DFT results

PBEsol gives Pt<sub>2</sub>Ni<sub>2</sub>GeSi<sub>3</sub> [Pm, monoclinic] a unit cell volume of 108.9 Å³ and a number of formula units Z of 1.